First-principles data

With r²SCAN with HSE06 band edges, we obtain for Sm on Sr's site in SrAlF5 in P21/c (site 4e at 0.18 0.22 0.36) a zero-phonon line for hole capture in charge state 0 of 8.63 eV, a Franck–Condon relaxation energy on hole trapping by the 0 charge state of 1.70 eV, an average phonon energy ⟨ħω⟩ for hole trapping at a defect of charge 0 of 52 meV, a lower-bound Huang-Rhys factor for capture of a hole by the defect with charge 0 of 32.7, a classical hole capture barrier (q = 0) of 7.05 eV and an Eem (radiative h⁺ capture, initial charge 0) of 6.93 eV.
Calculations on MgAg3Zn2 in P4/mmm with r2SCAN yield an Ag 4d contribution to N(EF) in states per eV per Ag atom of 0.031 and a Zn 3d contribution to N(EF) in states per eV per Zn atom of 0.004.
Calculations on Ga2Co in Fddd with r2SCAN yield a net magnetic moment μ of 0.00 μB per atom.
With r2SCAN, we obtain for Zn3Mg6Ca in P63mc a net magnetic moment μ of 0.00 μB per atom.
With evGW@r²SCAN, we obtain for HgMgS2 in Pmc21 a calculated smallest direct gap of 2.724 eV.
Calculations on BiGaKH in P3m1 with r²SCAN+rVV10 yield a hull distance of 0.0 meV per atom, a cohesive energy of the solid of 2.55 eV atom⁻¹, a density of 5.24 g/cm3 and a formation enthalpy with spin-orbit coupling of -0.326 eV atom⁻¹.
With r²SCAN+U, we obtain for V(SeO3)2 in P21/c a V/N of 15.0 A^3/atom.
With r²SCAN+rVV10, we obtain for Cu3TaSe4 (110)/ScPtSb (110) a work of separation W_sep of 1.06 J/m^2 and a minimum distance across the interface d_min of 2.46 angstrom.
Calculations on PdNi3Cr3 in P63/mmc with r2SCAN yield a formation enthalpy of 0.06 eV atom⁻¹.
With HSE06, we obtain for Cm2S3 in Pnma a calculated energy gap of 1.32 eV.
Calculations on AuPd2Mn3 in P4/mmm with r2SCAN yield an electric field gradient (EFG) Vzz at palladium nuclei of 4.27 ×10²¹ V/m², a Pd-site field-gradient asymmetry parameter of 0.00, an abs(CQ) for Pd of 68.2 MHz and a highest nuclear quadrupole resonance frequency of palladium of 20.5 MHz.
With HSE06, we obtain for V_Al in AlAgTeSe in I212121 a trap level Et − Ev (0/−1) of 0.45 eV, a trap depth Ec − Et (0/−1) of 1.61 eV, a trap level Et − Ev (−1/−2) of 1.27 eV, a trap depth Ec − Et (−1/−2) of 0.80 eV, a trap level Et − Ev (−2/−3) of 1.64 eV and a trap depth Ec − Et (−2/−3) of 0.43 eV.
With r²SCAN+rVV10, we obtain for C14H13AgN2O10 in P-1 an electric field gradient (EFG) Vzz at silver nuclei of -13.1 ×10²¹ V/m² and an Ag-site field-gradient asymmetry parameter of 0.94.
With r²SCAN+rVV10 with HSE06 band edges, we obtain for Bi2AgSe3Cl in P21/m a p-type limit of EF − EV of 0.28 eV and an n-type doping limit below the CBM of 0.22 eV.
Calculations on TcNaPO5 in P321 with HSE06 yield a V/N of 13.1 A^3/atom.
Calculations on In2Ga3P5 in Cm (-2.4% uniaxial strain along [010]) with GLLB-SC yield a calculated smallest direct gap of 1.942 eV. Experimentally, Ga0.6In0.4P (alloy, F-43m) has an optical gap of 1.85 eV (approximate, 3.5-4 nm film made by ion implantation on GaP(111), optical absorption).
Calculations on Pu3NiTl2O12 in P-1 with r²SCAN+U yield an average Bader charge of Tl of 0.86 e, an average Bader charge of Ni of 1.45 e, an average Bader charge of Pu of 2.77 e and an average Bader charge of O of -0.96 e.
With evGW0@r²SCAN, we obtain for HgAg2SiS4 in Pmn21 ((001) in-plane biaxial strain of -4.5%) a calculated smallest direct gap of 1.589 eV and an optical transition energy (median) of 6.455 eV.
With r2SCAN, we obtain for Nb4Ta3 in I4/mmm an ε″ (interband, 3 eV) of 19 and an ε″ (interband, 5 eV) of 23.
Calculations on electron carriers in Sn3Sr2O8 in C2/m with r²SCAN + spin-orbit coupling yield a maximum power factor divided by relaxation time at 300 K of 2.5 ×10¹⁰ W/(m K² s), a maximum power factor divided by relaxation time at 600 K of 7.0 ×10¹⁰ W/(m K² s) and a maximum power factor divided by relaxation time at 900 K of 13 ×10¹⁰ W/(m K² s).
With r²SCAN+rVV10, we obtain for PaICl6 in P-1 a hole effective mass mh* at 10° from [010] of 2.8 m₀, a mh* at 10° from [1−11] of 5.1 m₀ and a mh* at 16° from [10−1] of 14 m₀.
With r2SCAN, we obtain for RhCuAsO6 in P-31c (temp. 600 K) a cubic force at classical thermal amplitudes (% of harmonic) of 19, a four-phonon share of heat-carrying phonon scattering in per cent of 14 and a 100 × κC/(κP + κC) of 16.
With r²SCAN+U, we obtain for CuCrP2O8 in P21/m (temp. 300 K) a κL of 8.1 W/m·K, a lattice thermal conductivity without isotope scattering of 8.2 W/m·K, a lattice thermal conductivity including grain-boundary scattering (100 nm grains) of 5.1 W/m·K, a lattice thermal diffusivity αL of 3.2 mm²/s, a ρc_v of 2.56 MJ/(m³ K) and a heat-capacity-weighted anharmonic linewidth (% of frequency) of 1.3.
With r²SCAN+D4, we obtain for Au2Sb3 in P63/mmc a net magnetic moment μ of 0.00 μB per atom.
With r2SCAN, we obtain for VMnNiPt in Pmmm a net magnetic moment μ of 0.46 μB per atom.
With r2SCAN, we obtain for the (100) surface of BaRhIn2 in Cmcm (ending in BaRhIn2 over BaRhIn2) a scalar surface stress ½ Tr f (positive if tensile) of 0.6 N/m.
Calculations on In2VTi in P4/mmm with r2SCAN yield a formation enthalpy of -0.14 eV atom⁻¹.
With r²SCAN+U, we obtain for MoZnCu2La4O12 in C2/m a V/N of 15.0 A^3/atom.
With r²SCAN with HSE06 band edges, we obtain for F_O in K2NiF4-type HfSr2O4 (4e (0, 0, 0.16)) (remark: The perfect crystal gains by a distortion that a defect or a carrier set off in another calculation, so it is probably unstable at 0 K, and these numbers are for the undistorted form) a PL FWHM (300 K, hole capture, initial charge -1) of 0.60 eV.
Calculations on P212121 ZnO2H2(101) on P63mc ZnO(10-10) with r²SCAN+rVV10 yield a work of separation W_sep of 1.29 J/m^2, a minimum distance across the interface d_min of 1.62 angstrom and an interface dipole barrier of -0.299 eV.
Calculations on In2Zn2MgO6 in R3m with PBEsol (remark: doubtful) yield an ε(0) of 13.4.
With r²SCAN and HSE06, we obtain for V4O13As2 in P1 (remark: signs depend on the cell's orientation) a d31 coefficient of -0.2 pC/N, a d32 coefficient of 0.3 pC/N, a d33 coefficient of -2.6 pC/N, a d34 coefficient of 1.4 pC/N, a d35 coefficient of -0.2 pC/N and a d36 coefficient of -3.7 pC/N.